Computed values

With HISS, we obtain for orthorhombic BaPdBi2 in No. 63 (remark: without LO-TO splitting) a top zone-centre optical mode of 140 cm-1.